Calculated properties

r²SCAN predicts that Ag₄TeO₅ [#15] has a Vzz(Te) of -9.16 ×10²¹ V/m² and an EFG asymmetry parameter η at the Te site of 0.77.